First-principles data

We ran r2SCAN on Ca6Lu4CoNi15GaSi3 [No. 2] and found that its volume of the unit cell (60 atoms) is 908.4 Å³.
We ran MACE-MPA-0 (machine-learned potential) on Sr2TiGeO6 [Fm-3m] and found that its unit cell volume is 470.4 Å³ and its number of formula units Z is 4.
We ran r2SCAN on Mg2TiRh2 [Cmmm] and found that its unit cell volume (10 atoms) is 171.5 Å³.
When Mg2CdZn3S6 [No. 156] is calculated with optB86b-vdW, the cell volume is 259.5 Å³ and the number of formula units Z is 1.
We ran r2SCANh on Mg3MoO6 [No. 146] and found that its volume of the unit cell (hexagonal axes) is 311.4 Å³ and its number of formula units Z is 3.
When ordered Mg0.5Cd0.5O [No. 123] is calculated with PBEsol, the volume of the unit cell is 46.36 Å³ and the number of atoms in the cell is 4.
When YIr2Ga2 [No. 129] is calculated with r2SCAN, the unit cell volume (10 atoms) is 179.4 Å³.
When Bi2Se3 [No. 70] is calculated with r2SCAN+rVV10, the cell volume is 2458 Å³ and the number of atoms in the cell is 80.